Simulation summary

PdCaBa4Si8B4O28 (space group Fmm2) by r²SCAN -> total magnetic moment per atom 0.0 μB per atom
Sn2Sr2As2P (space group C2/m), Sn-119 Moessbauer spectrometry by r2SCAN+rVV10 -> isomeric shift of Sn referred to CaSnO3 or SnO2 2.26 mm/s, quadrupole splitting (QS) at the Sn site 0.47 mm/s, principal component of the electric field gradient at the tin site -5.65 ×10²¹ V/m², Sn-site field-gradient asymmetry parameter 0.12
BiPbCsTe3 (space group P21/m) by r2SCAN+rVV10 -> ΔEf -0.6 eV/atom
LaSeF (space group P63/mmc), Zr incorporated on the La sublattice by r2SCAN with HSE06 band edges (remark: further charges may be stable) -> trap level Et − Ev (1+/0) 2.26 eV, trap depth Ec − Et (1+/0) 0.37 eV
Cs2NaMnF6 (space group C2/m) by r2SCAN+U -> Curie–Weiss θ -0.060 K
La4BBr5 (space group C2/m) by r2SCAN+rVV10 -> ratio of absorption cross-section to particle volume for a small sphere suspended in water at wavelengths of 400 to 700 nm 13 μm²/μm³, ratio of absorption cross-section to particle volume for a small sphere suspended in water at wavelengths of 700 to 1350 nm 11 μm²/μm³
Mn4Cu3SrO12 (space group Im-3) by HSE -> theoretical smallest direct gap 1.98 eV
Ru2ErBa3O9 (space group P63/mmc) by r²SCAN -> O 2p electron count per atom (filled states) 5.0, mean energy of the filled oxygen 2p states measured from the valence band edge -3.40 eV
VCa5O6 (space group C2/m) by r2SCAN+U shifted to the HSE06 gap -> threshold energy for direct absorption of 1 per micrometer 3.52 eV, theoretical blueshift of the absorption onset from the bandgap 0.30 eV, threshold energy for direct absorption of 10 per micrometer 4.59 eV, absorption coefficient at 589 nm from direct transitions 0.00 per μm, ideal solar cell efficiency for a 0.5 μm thick absorber with direct absorption only 1.1 %
Mg3BeTe4 (space group P-43m) by PBEsol+U+D3(BJ)-ATM -> relative permittivity εr (electronic contribution, averaged over directions) 6.172, direction-averaged n(0) 2.484, double refraction (ne − no) 0.000
ZnNbTi2N (space group P4/mmm) by r²SCAN -> ratio of absorption cross-section to particle volume for a small sphere suspended in water at wavelengths of 400 to 700 nm 12 μm²/μm³, ratio of absorption cross-section to particle volume for a small sphere suspended in water at wavelengths of 700 to 1350 nm 4.5 μm²/μm³
Y8CSe3S4 (space group R-3m) by r²SCAN -> centre of gravity of the occupied S 3p states with respect to the Fermi energy -5.30 eV
IrTl2Na2O6 (space group C2/m) by r²SCAN -> site-projected magnetic moment of Ir 0.50 μ_B
RuNa2O4 (space group P21/c) by r²SCAN -> average Bader volume per Na atom 8.4 Å^3, average Bader volume per Ru atom 10.6 Å^3, average Bader volume per O atom 15.2 Å^3
AlMg2 (space group P-62m) by r²SCAN -> bare Drude plasma energy 6.99 eV, minimum unscreened plasma energy over polarizations 6.62 eV, lowest plasmon energy 12.48 eV, plasmonic quality factor −ε1/ε2 at 633 nm 1.4, solar energy absorption of an opaque layer 18 %, daylight transmission at 10 nm thickness 13 %
YB2C2 (space group P4/mbm) by r2SCAN + spin-orbit coupling (remark: The undoped crystal's own electrons and holes change the coefficient by 10 μV/K or more up to 10²¹ per cm³ at 300 K, up to 10²¹ at 600 K and up to 10²¹ at 900 K, and the second set's often at heavier doping and lower temperature too. Those values, of which some even have their sign reversed, hang on the overlap, and on giving electrons and holes the same relaxation time. r2SCAN can close a real gap. HSE06 gives these bands no gap) -> Seebeck coefficient S of the undoped material at 300 K -5 uV/K, Seebeck coefficient S of the undoped material at 600 K -10 uV/K, Seebeck coefficient S of the undoped material at 900 K -13 uV/K
ScZr4N (space group C2/c) by r²SCAN -> bare Drude plasma energy 2.02 eV, minimum unscreened plasma energy over polarizations 1.68 eV, lowest plasmon energy 15.63 eV, solar energy absorption of an opaque layer 44 %, daylight transmission at 10 nm thickness 23 %, spectral width of the indefinite-permittivity range 0.00 eV
Al4Ir2Co (space group R-3m) by r²SCAN -> stiffness coefficient c11 297 GPa, stiffness coefficient c12 125 GPa, stiffness coefficient c13 108 GPa, stiffness coefficient c33 274 GPa, stiffness coefficient c44 69.4 GPa, stiffness coefficient c14 -5.2 GPa
Cu3YP2 (space group P-3m1) by r²SCAN -> calculated density 6.35 g/cc
Pd5La2Si2 (space group P4/mmm) by r²SCAN -> average Bader volume per La atom 19.5 Å^3, average Bader volume per Pd atom 19.3 Å^3, average Bader volume per Si atom 15.5 Å^3
ScCsSe2 (space group R-3m), temperature: 300, bands: hse06, carriers: electrons, doping: 19 by strained cells' stresses (r2SCAN+rVV10) -> P-wave modulus (AMSET input) 81 GPa
ZnKAs (space group P-6m2) by r2SCAN+rVV10 and r2SCAN (remark: signs depend on the cell's orientation) -> piezoelectric polarisation per unit strain, e22 -0.12 C/m²
ReSSe (space group F-43m) by LAK -> hole effective mass mh* harmonically averaged over directions 0.551 m_0
YNi3AuB (space group P6/mmm) by r²SCAN -> principal component of the electric field gradient at the nickel site 2.10 ×10²¹ V/m², Ni-site field-gradient asymmetry parameter 0.95, unsigned quadrupole coupling constant (QCC) of Ni 8.23 MHz, highest nuclear quadrupole resonance frequency of nickel 4.69 MHz, B-site field-gradient asymmetry parameter 0.00